| formula | space group | theory | remark | result |
|---|---|---|---|---|
| NbGe₅ (niobium germanide) | P2₁/c | DFT-r2SCAN | - | mean atomic volume 19.9 Å^3/atom |
| amorphous Sb19Ge18Se53.5Te9.4 | - | DFT-HSE06 | a learned potential made the glass | calculated bandgap without tail states 2.024 eV |